Simulation summary

With PBEsol, we obtain for ZnPtNbLi (space group F-43m, #216) a cell volume V (Z = 4) of 228.1 Å³. Calculations on AlGeAsO6 (space group Pmn21, #31) with r2SCAN+rVV10 yield a cell volume V (18 atoms) of 164.0 Å³. Calculations on TaKSe2 (space group P-6m2, #187) with LDA yield a unit cell volume (4 atoms) of 84.93 Å³. With PET-OMat-S (machine-learned potential), we obtain for AgCaAs (space group P-62m, #189) a conventional cell volume of 196.7 Å³ and a number of formula units Z of 3. Calculations on black elemental phosphorus (space group Cmce, #64) with LDA yield a conventional cell volume (8 atoms) of 141.2 Å³. With PBEsol, we obtain for YRbF4 (space group R-3m, #166) a volume of the conventional unit cell (hexagonal axes, 18 atoms) of 300.5 Å³. With PBEsol, we obtain for ZnMgSe2 (space group Cm, #8) a volume of the conventional unit cell of 387.9 Å³ and a number of formula units Z of 4. Calculations on Ta2O5 (space group Pmmn) with PBE yield a unit cell volume (Z = 2) of 198.4 Å³. Calculations on Co6ZrGe6 (space group P6/mmm, #191) with LDA yield a unit cell volume (Z = 1) of 163.4 Å³. Calculations on BaCoCu9Si4 (space group C2/m) with PBE yield a unit cell volume (60 atoms) of 876.0 Å³. With r2SCAN+rVV10, we obtain for gallium(III) antimonide-I a conventional cell volume (8 atoms) of 228.0 Å³ and a volume per atom of 28.50 Å³. Calculations on CoRhReSi (space group F-43m, #216) with r2SCAN yield a unit cell volume (16 atoms) of 213.0 Å³ and a volume per atom of 13.31 Å³. Calculations on Hg5Se2Te3 (space group C2) with LDA yield a volume of the conventional unit cell of 603.6 Å³ and a number of formula units Z of 2. With PET-OMat-S (machine-learned potential), we obtain for NbTiS4 (space group Cmmm, #65) a unit cell volume (Z = 2) of 243.2 Å³. Calculations on Cu2Bi2HfO4SeS (space group Cmcm) with MACE-MPA-0 (machine-learned potential) yield a unit cell volume of 661.4 Å³ and a number of formula units Z of 4. With CHGNet 0.3.0 (machine-learned potential), we obtain for Ga2RhRu (space group Fm-3m, #225) a conventional cell volume (Z = 4) of 223.6 Å³. With r2SCAN+rVV10, we obtain for Mn4TaTi3 (space group Fmmm, #69) a unit cell volume of 843.8 Å³, a number of atoms in the cell of 64 and a volume per atom of 13.18 Å³. Calculations on carborundum (space group P63/mmc, #194) with non-SCC DFTB (tight binding) yield a unit-cell volume of 46.02 Å³ and a number of atoms in the cell of 4. Calculations on Al2CaSe4 (space group I422, #97) with r2SCAN+rVV10 yield a cell volume (Z = 2) of 348.2 Å³. Calculations on WInO3 (space group Pm-3m, #221) with PET-MAD-S 1.6 (machine-learned potential) yield a volume of the unit cell of 62.66 Å³ and a number of atoms in the cell of 5. With r2SCAN+SOC, we obtain for TiSrH4 (space group R-3m, #166) a volume of the unit cell (hexagonal axes, 18 atoms) of 192.5 Å³. With CHGNet 0.3.0 (machine-learned potential), we obtain for L12 Ru3Nb a conventional cell volume (Z = 1) of 60.03 Å³ and a volume per atom of 15.01 Å³. With r2SCAN+rVV10, we obtain for Mo4BaSb2O16 (space group C2/c, #15) a conventional cell volume of 1334 Å³, a number of formula units Z of 4 and a volume per atom of 14.50 Å³. Calculations on Al6NiPt5 (space group Cmmm, #65) with PBEsol yield a cell volume V (24 atoms) of 334.3 Å³. Calculations on TaV2Ni6Zn3 (space group Cmmm) with PBEsol yield a unit cell volume (Z = 2) of 284.8 Å³. With optB88-vdW, we obtain for Al2Ru3Ti (space group P-3m1, #164) a volume of the unit cell of 84.47 Å³ and a number of formula units Z of 1. Calculations on Mn2Y3Ge7 (space group Cmmm, #65) with r2SCAN yield a unit-cell volume (Z = 2) of 462.7 Å³. With r2SCAN+rVV10, we obtain for Tl3OAt (space group P63/mmc, #194) a volume of the conventional unit cell of 292.1 Å³, a number of formula units Z of 2 and a volume per atom of 29.21 Å³. Calculations on WPbRaO6 (space group P312, #149) with PET-MAD-S 1.6 (machine-learned potential) yield a cell volume V of 151.8 Å³, a number of atoms in the cell of 9 and a volume per atom of 16.86 Å³. Calculations on Cu4TaHf3 (space group P4/mmm, #123) with PBEsol yield a unit-cell volume of 126.6 Å³ and a number of atoms in the cell of 8. Calculations on C14H14AgClN4O6 (space group C2/c, #15) with r2SCAN+rVV10 yield a volume of the conventional unit cell of 1510 Å³ and a number of formula units Z of 4. Calculations on CuLaO2 (space group C2/m, #12) with PBEsol yield a volume of the conventional unit cell (8 atoms) of 141.5 Å³.